Calculated properties

Formula & Symmetry & System & Functional & Strain normal to the (100) plane [%] \\
\hline
Al4 S4 Se1 Te1 & Cm & -4.5% biaxial strain in the (100) plane & r2SCAN+D3(BJ) & 5.100 \\
N-niobium(V) oxide & C2/m & -1.5% biaxial strain in the (100) plane & HSE06 & 1.524 \\